Computed values

Task: estimate the optB88-vdW result for Bi1 Sb1 Se1 Te2 (space group R3m).
Answer: volume of the unit cell (hexagonal axes) 504.9 Å³ and number of atoms in the cell 15